We ran r²SCAN on a random solid solution of La0.125Bi0.875VO4 (space group No. 141) and found that its mixing enthalpy ΔH_mix is 1.4 meV atom⁻¹, its regular-solution coefficient of the mixing energy is 0.076 eV per shared site, its mass density is 6.04 g/cm³ and its volume in excess of the Vegard's law prediction is 0.0 %.
We ran r²SCAN on a random alloy of Ca3Ge0.762Pb0.238O (space group Pm-3m) and found that its mixing enthalpy ΔH_mix is 2.8 meV atom⁻¹, its regular-solution coefficient of the mixing energy is 0.077 eV per shared site, its mass density is 3.77 g/cm³ and its volume in excess of the Vegard's law prediction is 0.0 %.
We ran r²SCAN on a random solid solution of Cu2CdSn0.083Ge0.917Se4 (space group No. 121) and found that its mixing enthalpy ΔH_mix is 0.7 meV atom⁻¹, its regular-solution coefficient of the mixing energy is 0.071 eV per shared site, its mass density is 5.65 g/cm³ and its volume in excess of the Vegard's law prediction is 0.0 %.
When a random solid solution of Cu0.875Ag0.125AlSe2 (space group No. 122) is calculated with r²SCAN, the mixing enthalpy ΔH_mix is 4.7 meV atom⁻¹, the regular-solution coefficient of the mixing energy is 0.171 eV per shared site, the mass density is 4.80 g/cm³ and the volume in excess of the Vegard's law prediction is -0.1 %.